SrPtPdGa2 (I-4m2) by LDA => conventional cell volume (10 atoms) 187.2 Å³
ZrTaSi2 (Pmc21) by HSE06 => conventional cell volume 129.4 Å³, number of atoms in the cell 8
La6MoO12 (R-3) by MS1 => conventional cell volume (hexagonal axes, Z = 3) 911.5 Å³
triclinic Ag6Co3Ni5Ru2 (#1) by r2SCAN (remark: doubtful) => conventional cell volume (16 atoms) 218.7 Å³
orthorhombic CoMnNiPd (#25) by PBEsol => conventional cell volume (Z = 1) 48.73 Å³, volume per atom 12.18 Å³
cubic GaIrMgZr (#216) by PBEsol => conventional cell volume 258.4 Å³, number of atoms in the cell 16
hexagonal germanium monosulfide (GeS) (#194) by LDA => conventional cell volume 75.49 Å³, number of atoms in the cell 4
pyrite-type tin dioxide (#205) by r2SCAN => conventional cell volume (Z = 4) 133.4 Å³, volume per atom 11.11 Å³
NbRhPtZn (I-4m2) by LDA => conventional cell volume 115.7 Å³, number of atoms in the cell 8, volume per atom 14.46 Å³
trigonal BaO9Sr2Ti2Zr (#164) by MACE-MPA-0+D3(BJ) (machine-learned potential) => conventional cell volume (15 atoms) 196.0 Å³, volume per atom 13.07 Å³
trigonal CaScSi3Y3 (#162) by r2SCAN => conventional cell volume 383.5 Å³, number of formula units Z 2
hexagonal C2N2VZr3 (#187) by PET-OMAD-S (machine-learned potential) => conventional cell volume 89.17 Å³, number of atoms in the cell 8
InGa2As3 (C2221) by PET-OMAD-S (machine-learned potential) => conventional cell volume (24 atoms) 587.0 Å³
trigonal ordered Hf0.25Ti0.75S0.75Se1.25 (#156) by r2SCAN+D3(BJ) => conventional cell volume 260.2 Å³, number of atoms in the cell 12, volume per atom 21.68 Å³
LuAuSi (P-6m2) by PBE => conventional cell volume 115.9 Å³, number of atoms in the cell 6, volume per atom 19.32 Å³
monoclinic CGe6Sn (#8) by r2SCAN+SOC => conventional cell volume (Z = 2) 335.2 Å³